Simulation summary

Pd-Co compound Pd4Co5 [#139], nonmagnetic calculation
functional: LDA (VWN)
remark: doubtful: it includes the strain energy of another functional's geometry
energy relative to the ferromagnetically initialized state: 266.6 meV per Co atom